r2SCAN run on (20-1) monoclinic C1 N2 Sc6 surface (C2/m) finished: surface energy = 1.42 J/m2
r2SCAN run on corundum-type Ti2O3 (R-3c), (0001) surface finished: surface energy = 1.84 J/m2